First-principles data

[Boltzmann equation in PET-OMat, on a structure that the potential relaxed and DFT didn't] LiFeO2 in I41/amd, temperature: 300: mean relative phonon linewidth at 300 K (BTE, machine-learning potential) = 8.56 %
[Boltzmann equation in PET-MAD, on a structure that the potential relaxed and DFT didn't] ZnHg2Cs2Te4 in Ibam, orthorhombic, temperature: 300: mean relative phonon linewidth at 300 K (BTE, machine-learning potential) = 19.60 %
[Boltzmann equation in PET-MAD, on a structure that the potential relaxed and DFT didn't] CdTl2Te2 in R-3m, rhombohedral, temperature: 300: mean relative phonon linewidth at 300 K (BTE, machine-learning potential) = 12.80 %
[Boltzmann equation in PET-OMat, on a structure that the potential relaxed and DFT didn't] Sn2Ba in P-3m1, trigonal, temperature: 300: mean relative phonon linewidth at 300 K (BTE, machine-learning potential) = 1.86 %, κC/(κP + κC) at 300 K (phonon BTE, ML potential) = 2.80 %, fraction of the scattering of heat-carrying phonons arising from four-phonon (4ph) processes at 300 K in a Boltzmann transport calculation with a machine learning interatomic potential (MLIP) = 9.8 %, phonon MFP at 50% of cumulative κL at 300 K from the Boltzmann transport equation with an MLIP = 14.8 nm